Calculated properties

With PBEsol, with the gap widened to HSE06's, we obtain for Ga3CuP2Se2 (P-4m2, #115) an ε_∞ (scissor-corrected to the HSE06 gap) of 8.6 and an ε_static (E_g widened to the HSE06 value) of 10.7.